Simulation summary

Formula, Space group, Method, Result
K2Zn4Mn2Si4O15, Imm2, r²SCAN+U, Zn NQCC (absolute value) 12.2 MHz; highest zero-field quadrupole resonance frequency of the Zn nuclei 3.55 MHz; electric field gradient Vzz at Mn 1.92 ×10²¹ V/m²; EFG asymmetry parameter η at the Mn site 0.54; Mn NQCC (absolute value) 15.3 MHz; highest zero-field quadrupole resonance frequency of the Mn nuclei 4.36 MHz
Sc4RuGa, P4/mmm, DFT-r2SCAN, Ga NQCC (absolute value) 23.1 MHz; highest zero-field quadrupole resonance frequency of the Ga nuclei 11.6 MHz
Cl6RbVY, P-31c, r²SCAN+U+rVV10, Cl NQCC (absolute value) 10.1 MHz; highest zero-field quadrupole resonance frequency of the Cl nuclei 5.40 MHz
CsF3OV, Pbam, r²SCAN+U, V NQCC (absolute value) 5.83 MHz; highest zero-field quadrupole resonance frequency of the V nuclei 1.24 MHz; electric field gradient Vzz at O -2.40 ×10²¹ V/m²; EFG asymmetry parameter η at the O site 0.51; O NQCC (absolute value) 1.49 MHz; highest zero-field quadrupole resonance frequency of the O nuclei 0.426 MHz
LiPSr, P-6m2, DFT-r2SCAN, Sr NQCC (absolute value) 34.9 MHz; highest zero-field quadrupole resonance frequency of the Sr nuclei 5.81 MHz; electric field gradient Vzz at P 1.23 ×10²¹ V/m²; EFG asymmetry parameter η at the P site 0.00
Bi2Cu2LaO4Se2, I4/mmm, r²SCAN+rVV10, Bi NQCC (absolute value) 203 MHz; highest zero-field quadrupole resonance frequency of the Bi nuclei 33.9 MHz; electric field gradient Vzz at Cu 2.61 ×10²¹ V/m²; EFG asymmetry parameter η at the Cu site 0.00; Cu NQCC (absolute value) 13.9 MHz; highest zero-field quadrupole resonance frequency of the Cu nuclei 6.94 MHz
CaF6Ti, C2/m, DFT-r2SCAN, Ti NQCC (absolute value) 0.130 MHz; highest zero-field quadrupole resonance frequency of the Ti nuclei 0.027 MHz
TaTi2W6, C2/m, DFT-r2SCAN, Ta NQCC (absolute value) 818 MHz; highest zero-field quadrupole resonance frequency of the Ta nuclei 171 MHz
Cu2SSe3SiZn, Cm, DFT-r2SCAN, Zn NQCC (absolute value) 8.17 MHz; highest zero-field quadrupole resonance frequency of the Zn nuclei 2.45 MHz; electric field gradient Vzz at Si 0.199 ×10²¹ V/m²; EFG asymmetry parameter η at the Si site 0.86; electric field gradient Vzz at S 9.96 ×10²¹ V/m²; EFG asymmetry parameter η at the S site 0.42
GeLiSbSe3, P3m1, DFT-r2SCAN, Ge NQCC (absolute value) 4.52 MHz; highest zero-field quadrupole resonance frequency of the Ge nuclei 0.754 MHz; electric field gradient Vzz at Sb 1.75 ×10²¹ V/m²; EFG asymmetry parameter η at the Sb site 0.00; Sb NQCC (absolute value) 22.9 MHz; highest zero-field quadrupole resonance frequency of the Sb nuclei 6.87 MHz
CrInS4Zn, Imma, DFT-r2SCAN, In NQCC (absolute value) 57.5 MHz; highest zero-field quadrupole resonance frequency of the In nuclei 9.58 MHz; electric field gradient Vzz at Cr -1.00 ×10²¹ V/m²; EFG asymmetry parameter η at the Cr site 0.58; Cr NQCC (absolute value) 3.62 MHz; highest zero-field quadrupole resonance frequency of the Cr nuclei 1.91 MHz
As2BiPd8, P-1, DFT-r2SCAN, As NQCC (absolute value) 37.8 MHz; highest zero-field quadrupole resonance frequency of the As nuclei 19.0 MHz
AsBrCa4Te2, P2/m, r²SCAN+rVV10, Br NQCC (absolute value) 30.1 MHz; highest zero-field quadrupole resonance frequency of the Br nuclei 15.9 MHz
BMnNa3O7P, P21/m, r²SCAN+U, B NQCC (absolute value) 2.54 MHz; highest zero-field quadrupole resonance frequency of the B nuclei 1.31 MHz; electric field gradient Vzz at P 1.61 ×10²¹ V/m²; EFG asymmetry parameter η at the P site 0.96
Cu3NaO2, Ibam, DFT-r2SCAN, O NQCC (absolute value) 2.86 MHz; highest zero-field quadrupole resonance frequency of the O nuclei 0.819 MHz
C3GaTi2Zr2, P63/mmc, DFT-r2SCAN, Ti NQCC (absolute value) 11.0 MHz; highest zero-field quadrupole resonance frequency of the Ti nuclei 2.35 MHz; electric field gradient Vzz at Ga -15.4 ×10²¹ V/m²; EFG asymmetry parameter η at the Ga site 0.00; Ga NQCC (absolute value) 63.5 MHz; highest zero-field quadrupole resonance frequency of the Ga nuclei 31.8 MHz